First-principles data

## S2I2 (Aea2)
DFT (r2SCAN) results
max. k_t²: 51.7 %
highest longitudinal piezoelectric stress constant: 1.63 C/m²